Calculated properties

In1 O3 Ru1 (#161) / DFT (r2SCAN) / unit cell volume (hexagonal axes, 30 atoms): 347.1 Å³ / volume per atom: 11.57 Å³
eta-AuSn4 (#68) / vdW-DF / unit cell volume (20 atoms): 575.3 Å³
KDP-type NH6AsO4 / rVV10 / unit cell volume: 452.2 Å³ / number of atoms in the cell: 48 / volume per atom: 9.420 Å³
Hf1 Pt1 Se6 Sn1 (#8) / rVV10 / unit-cell volume (Z = 2): 450.4 Å³
Sc3 Sn1 (#194) / DFT-LDA / unit cell volume (8 atoms): 169.7 Å³
S4 V1 Y1 (#2) / HSE06+D3 / conventional cell volume: 300.5 Å³ / number of atoms in the cell: 12
CaNb2O(P4O13)(P2O7) (C2/m) / DFT (r2SCAN) / unit cell volume: 1754 Å³ / number of atoms in the cell: 120 / volume per atom: 14.62 Å³
Nd5CSe4 (C2/m) / DFT (r2SCAN) / unit-cell volume: 1012 Å³ / number of atoms in the cell: 40